Zr2Nb3C4O [R-3m] | r2SCAN with the coupling to phonons | γ (r2SCAN) 16.17 mJ/(mol K²)